Compound; Space group; Functional; E_hull [meV/atom]; Energy of cohesion [eV per atom]; Electronic density of states at the Fermi level N(EF) [per eV per atom]; Unrenormalized Sommerfeld coefficient γ0 [mJ/(mol K²)]; Density ρ [g/cc]; measured
Mo1 N1; P63/mmc; r2SCAN; 47; 5.71; 0.34; 1.62; 9.14; Mo1 N1 (hexagonal): density = 9.2 g/cm³ (298 K)